1. CuI₂Cl₄ [Iba2]: r2SCAN+rVV10 magnetic moment per atom 0.14 Bohr magnetons per atom
2. Bi2Po2Te [P-3m1]: r2SCAN+D4 magnetic moment per atom 0.00 Bohr magnetons per atom
3. ThCr2Si2-type SmCo₂Si₂: r2SCAN (remark: 4f moments left out) magnetic moment per atom 0.00 Bohr magnetons per atom
4. BaMoO4 [P3]: r2SCAN magnetic moment per atom 0.00 Bohr magnetons per atom
5. Be₃H₄Cl₂ [P1]: HSE06 magnetic moment per atom 0.00 Bohr magnetons per atom
6. Rb₂TaO₃(OH) [P1]: r2SCAN magnetic moment per atom 0.00 Bohr magnetons per atom
7. MnGaSiN3 [Cc]: r2SCAN (remark: the magnetic order is undecided) magnetic moment per atom 0.00 Bohr magnetons per atom
8. PbHfCl6 [P-31c]: r2SCAN+rVV10 magnetic moment per atom 0.00 Bohr magnetons per atom
9. Sc₂Co₃RuSi₄ [P4̄m2]: r2SCAN magnetic moment per atom 0.00 Bohr magnetons per atom
10. LiH₂PO₄ [Fdd2]: PBEsol magnetic moment per atom 0.00 Bohr magnetons per atom
11. Ta₂MoH₂ [I4/mmm]: r2SCAN magnetic moment per atom 0.00 Bohr magnetons per atom
12. BiRhTe [P213]: r2SCAN+rVV10 magnetic moment per atom 0.00 Bohr magnetons per atom